CaSeO4 in I41/a, Ca vacancy, in equilibrium with the phases into which the crystal would decompose by r2SCAN with HSE06 band edges (remark: further charges may be stable) => formation energy with the Fermi level at midgap 2.16 eV
tetragonal BeCdSi2P4 in I-4, As on the Si site (As_Si), site 2d at 0 0.5 0.75, in the growth that favours it most by r2SCAN with HSE06 band edges => formation energy with the Fermi level at midgap 1.02 eV
GeAsSe in C2/m, I on Se's site, in the growth that favours it most by r2SCAN+rVV10 with HSE06 band edges (remark: further charges may be stable) => formation energy with the Fermi level at midgap 1.68 eV
CuAu-ordered In0.5Ga0.5P in P-4m2, H in an interstitial position (H_i), in the growth that favours it most by r2SCAN with HSE06 band edges => formation energy with the Fermi level at midgap 1.90 eV
tetragonal ordered ZnTe0.2Se0.8 in I-4m2, Li on the Zn site (Li_Zn), site 4e at 0 0 0.4, in the growth that favours it most by r2SCAN with HSE06 band edges => formation energy with the Fermi level at midgap 0.04 eV
orthorhombic Bi2W2O9 in Pbcn, F on the O site (F_O), site 8d at 0.25 0.01 0.41, in the growth that favours it most by r2SCAN with HSE06 band edges (remark: further charges may be stable) => formation energy with the Fermi level at midgap -0.69 eV
orthorhombic CsErZnSe3 in Cmcm, Al on the Zn site (Al_Zn), in the growth that favours it most by r2SCAN+rVV10 with HSE06 band edges (remark: further charges may be stable) => formation energy with the Fermi level at midgap 0.03 eV
monoclinic neodymium iodate in P21/c, Zr on the Nd site (Zr_Nd), in equilibrium with the phases into which the crystal would decompose by r2SCAN with HSE06 band edges => formation energy with the Fermi level at midgap 2.05 eV
tetragonal palladium(II) selenide in P42/mbc, P on the Se site (P_Se), site 8g at 0.4 0.9 0.25, in the growth that favours it most by r2SCAN with HSE06 band edges (remark: further charges may be stable) => formation energy with the Fermi level at midgap 1.04 eV
beta-zinc oxalate, H in an interstitial position (H_i), in the growth that favours it most by r2SCAN with HSE06 band edges => formation energy with the Fermi level at midgap 1.24 eV
antifluorite potassium hexachloroplatinate(IV), F on the Cl site (F_Cl), in equilibrium with the phases into which the crystal would decompose by r2SCAN+rVV10 with HSE06 band edges => formation energy with the Fermi level at midgap 0.24 eV
orthorhombic scandium molybdate in Pbcn, N on the O site (N_O), site 8d at 0.03 0.32 0.42, in the growth that favours it most by r2SCAN with HSE06 band edges => formation energy with the Fermi level at midgap 3.52 eV
rhombohedral indium gallium zinc oxide in R3m, Co on the Zn site (Co_Zn), in the growth that favours it most by r2SCAN with HSE06 band edges => formation energy with the Fermi level at midgap -0.33 eV
triclinic Bi3TaO7 in P-1, O self-interstitial (O_i), in the growth that favours it most by r2SCAN with HSE06 band edges (remark: further charges may be stable) => formation energy with the Fermi level at midgap 0.87 eV
chalcopyrite ZnSiSb2, Sb-on-Zn antisite defect (Sb_Zn), in the growth that favours it most by r2SCAN+rVV10 with HSE06 band edges (remark: further charges may be stable) => formation energy with the Fermi level at midgap 2.31 eV
kyanite (Al2SiO5), N on the O site (N_O), site 2i at 0.26 0.5 0.72, in the growth that favours it most by r2SCAN with HSE06 band edges => formation energy with the Fermi level at midgap 1.77 eV
Cd4Te3Se in P-43m, Cd vacancy, in the growth that favours it most by r2SCAN+rVV10 with HSE06 band edges => formation energy with the Fermi level at midgap 1.44 eV
orthorhombic Sr2Bi2O7 in Imma, Sr-on-Bi antisite defect (Sr_Bi), site 4d at 0.25 0.25 0.75, in equilibrium with the phases into which the crystal would decompose by r2SCAN with HSE06 band edges (remark: further charges may be stable) => formation energy with the Fermi level at midgap 4.60 eV
orthorhombic Ga2GeO5 in Cmcm, Ge vacancy (V_Ge), in the growth that favours it most by r2SCAN with HSE06 band edges => formation energy with the Fermi level at midgap 4.88 eV
monoclinic Bi6MgO8(SO4)2 in C2, O vacancy (V_O), site 2b at 0 0.28 0.5, in the growth that favours it most by r2SCAN with HSE06 band edges (remark: further charges may be stable) => formation energy with the Fermi level at midgap 0.64 eV
cubic ordered In0.25Al0.75P in P-43m, P vacancy (V_P), in the growth that favours it most by r2SCAN with HSE06 band edges => formation energy with the Fermi level at midgap 2.92 eV
monoclinic Sr2ZnBiP in P21/m, La on the Sr site (La_Sr), site 2e at 0.23 0.25 0.97, in the growth that favours it most by r2SCAN+rVV10 with HSE06 band edges => formation energy with the Fermi level at midgap 0.65 eV
Li2CdSiS4 in Pmn21, Cd vacancy, in the growth that favours it most by r2SCAN with HSE06 band edges (remark: further charges may be stable) => formation energy with the Fermi level at midgap 1.30 eV
β-copper(I) thiocyanate in P63mc, S vacancy (V_S), in equilibrium with the phases into which the crystal would decompose by r2SCAN with HSE06 band edges => formation energy with the Fermi level at midgap 0.80 eV
trigonal BiGaTeO6 in P312, Eu on the Bi site (Eu_Bi), in the growth that favours it most by r2SCAN with HSE06 band edges (remark: further charges may be stable; Its formation energy is below zero at every Fermi level, so either the crystal takes up this defect in bulk, or a competing phase that would limit it isn't listed) => formation energy with the Fermi level at midgap -0.13 eV
monoclinic ordered ZrSe0.5S1.5 in C2/m, Se vacancy (V_Se), in the growth that favours it most by r2SCAN+rVV10 with HSE06 band edges (remark: further charges may be stable) => formation energy with the Fermi level at midgap 0.79 eV
BaAg2SnSeS3 in P1, F on S's site, site 1a at 0.56 0.65 0.48, in the growth that favours it most by r2SCAN+rVV10 with HSE06 band edges => formation energy with the Fermi level at midgap 1.52 eV
K3Zn2F7 in I4/mmm, F vacancy, site 2b at 0 0 0.5, in the growth that favours it most by r2SCAN with HSE06 band edges => formation energy with the Fermi level at midgap 0.05 eV
rhombohedral Ca8AsP3I4 in R-3m, I vacancy (V_I), site 9d at 0.5 0 0.5, in the growth that favours it most by r2SCAN+rVV10 with HSE06 band edges => formation energy with the Fermi level at midgap 0.60 eV
BaSr3O4 in Cmmm, interstitial O, in the growth that favours it most by r2SCAN with HSE06 band edges (remark: further charges may be stable) => formation energy with the Fermi level at midgap 1.33 eV
K2Na4Be2O5 in P42/mnm, Li on Be's site, in the growth that favours it most by r2SCAN with HSE06 band edges (remark: further charges may be stable) => formation energy with the Fermi level at midgap 0.20 eV
tetragonal LaAuO in P4/nmm, O vacancy (V_O), in the growth that favours it most by r2SCAN with HSE06 band edges (remark: The perfect crystal gains by a distortion that a defect or a carrier set off in another calculation, so it is probably unstable at 0 K, and these numbers are for the undistorted form; Its formation energy is below zero at every Fermi level, so either the crystal takes up this defect in bulk, or a competing phase that would limit it isn't listed) => formation energy with the Fermi level at midgap -0.48 eV